Calculated properties

Crystal & Symmetry & System & Method & Electronic heat capacity coefficient γ [mJ/(mol K²)] & experiment \\
\hline
MoCS & Cmc2$_1$, no. 36 & - & PBEsol+DMFT & 1.551 & - \\
Ni$_2$Ag$_2$In$_5$Bi & P3m1, no. 156 & - & PBEsol+DMFT & 13.81 & - \\
Ti$_6$VFe$_2$Pt$_3$N$_3$ & C2/m, no. 12 & - & PBEsol+DMFT & 61.97 & - \\
hexagonal close-packed ruthenium metal (Ru) & - & -0.8% equibiaxial strain in (0001) & PBEsol+DMFT & 2.179 & unstrained Ru (A3, P63/mmc): Sommerfeld coefficient 2.8 mJ/(mol K²) \\